Q: What does r²SCAN give for NbMnSi (P6̄2m)?
A: The transport spin polarization is 0.0 %, the min. plasma freq. over all directions is 1.79 eV, the max. eigenvalue of the ωp tensor is 1.83 eV, the ρ × λ is 28.5 10⁻¹⁶ Ω m², the ρ × λ (best axis) is 27.6 10⁻¹⁶ Ω m² and the worst-axis ρλ product is 29.0 10⁻¹⁶ Ω m².